Calculated properties

Crystal	Symmetry	Functional	Result
ScPdGa	Pnma	DFT (r2SCAN)	plasma energy 4.7 eV; root mean square Fermi speed 0.56 ×10⁶ m/s; states of both spins at Fermi level 0.45 per eV per atom; electron phonon coupling lambda 0.63; transport electron phonon coupling 0.75; phonon energy below which half of the transport coupling lies 6.6 meV
EuIrSn$_2$	Cmcm	DFT (PBEsol)	plasma energy (carriers by spin, each) 1.9 eV; states at Fermi level (carriers by spin, each) 0.31 per eV per atom; electron phonon coupling lambda (carriers by spin, each) 0.19; transport electron phonon coupling (carriers by spin, each) 0.20
LaAgGa$_2$Al$_4$	P4/mmm	DFT (r2SCAN)	plasma energy (a) 4.1 eV; plasma energy (c) 3.2 eV
ordered Hf$_{0.5}$Ti$_{0.5}$B$_2$	P6/mmm	DFT (r2SCAN)	plasma energy (a) 4.3 eV; plasma energy (c) 3.8 eV
Hf2V3Ir	R-3m	PBEsol + spin-orbit coupling	plasma energy 3.1 eV; root mean square Fermi speed 0.35 ×10⁶ m/s; coupling weighted logarithmic mean phonon energy 22 meV; coupling weighted root mean square phonon energy 25 meV; lambda times mean square phonon energy 130 meV²; phonon energy below which half of lambda lies 28 meV
Mo2Ga2C	P63/mmc	DFT (r2SCAN)	plasma energy (a) 4.2 eV; plasma energy (c) 1.4 eV
AlTi3N4	Pm-3m	DFT (r2SCAN)	plasma energy 6.7 eV; root mean square Fermi speed 0.66 ×10⁶ m/s; coupling weighted logarithmic mean phonon energy 31 meV; coupling weighted root mean square phonon energy 39 meV; lambda times mean square phonon energy 1100 meV²; phonon energy below which half of lambda lies 27 meV
half-Heusler MnPtSn	F$\bar{4}$3m	DFT (PBEsol)	plasma energy (carriers by spin, majority) 5.0 eV; states at Fermi level (carriers by spin, majority) 0.25 per eV per atom; electron phonon coupling lambda (carriers by spin, majority) 0.25; transport electron phonon coupling (carriers by spin, majority) 0.24; plasma energy (carriers by spin, minority) 2.2 eV; states at Fermi level (carriers by spin, minority) 0.38 per eV per atom
LaMgAg	P$\bar{6}$2m	DFT (r2SCAN)	plasma energy (a) 2.7 eV; plasma energy (c) 3.9 eV
ZrCuSiP	P4/nmm	DFT (r2SCAN)	plasma energy 3.3 eV; root mean square Fermi speed 0.67 ×10⁶ m/s; states of both spins at Fermi level 0.14 per eV per atom; electron phonon coupling lambda 0.16; transport electron phonon coupling 0.16; phonon energy below which half of the transport coupling lies 35 meV